compound & symmetry & functional & Tc (μ* = 0.10) [K] & Tc (μ* = 0.16) [K] \\
\hline
HfSiSe & P4/nmm, No. 129 & DFT-r2SCAN & 0.00 & 0.00 \\
pyrite-type PdSb2 & - & DFT-r2SCAN & 0.00 & 0.00 \\
BaSn3 & P6_3/mmc, No. 194 & DFT-r2SCAN & 3.5 & 2.0 \\
Nb2CP & P6_3/mmc, No. 194 & DFT-r2SCAN & 2.6 & 0.61 \\
Pd5Au2In & I4/mmm & DFT-r2SCAN & 0.00 & 0.00 \\
V2B3 & Cmcm, No. 63 & DFT-r2SCAN & 0.40 & 0.00 \\
YNiAl & P-62m, No. 189 & DFT-r2SCAN & 2.7 & 0.98 \\
Li3Hg & Fm-3m & PBEsol with spin–orbit coupling & 2.8 & 1.4 \\
ZrCuGe2 & P4/nmm, No. 129 & DFT-r2SCAN & 1.4 & 0.27 \\
Mg3Ir & P6_3cm, No. 185 & PBEsol with spin–orbit coupling & 0.00 & 0.00 \\
IrAl3 & P63/mmc & DFT-r2SCAN & 3.1 & 1.3 \\
PtZn3 & I4/mmm, No. 139 & DFT-r2SCAN & 0.28 & 0.00 \\
HfTi3N4 & Cmmm & PBEsol with spin–orbit coupling & 12 & 6.5 \\
ScHfN2 & P4/mmm & DFT-r2SCAN & 1.8 & 0.26 \\
L12 TiIr3 & Pm-3m, No. 221 & PBEsol with spin–orbit coupling & 0.56 & 0.00 \\
TaRh3Al2 & P4/mmm, No. 123 & PBEsol with spin–orbit coupling & 0.00 & 0.00 \\
TiAl3-type HfGa3 & - & PBEsol with spin–orbit coupling & 0.00 & 0.00 \\
LaAl2Ge2 & P-3m1, No. 164 & DFT-r2SCAN & 0.43 & 0.00 \\